At the r2SCAN shifted to the HSE06 gap level, Ba3YB9O18 in No. 176 shows a long-wavelength refractive index of 1.66, a high-frequency dielectric constant of 2.77, a real part of the complex refractive index at 589 nm of 1.68, an optical birefringence (λ → ∞) of 0.083, a Δn at 589 nm of 0.086 and a V-number of 69.